Computed values

HgW2Te4 (space group R-3m) | r2SCAN+rVV10 | unit cell volume (hexagonal axes): 553.8 Å³ | number of formula units Z: 3
RbKHf4Sb4ON (space group P4/mmm) | DFT-r2SCAN | unit cell volume: 632.4 Å³ | number of atoms in the cell: 24
PdAuGaSb (space group P3m1) | PET-OMAD-S (machine-learned potential) | conventional cell volume: 77.93 Å³ | number of formula units Z: 1 | volume per atom: 19.48 Å³
BaCaPb (space group P4/nmm) | DFT-r2SCAN | volume of the conventional unit cell (Z = 2): 238.6 Å³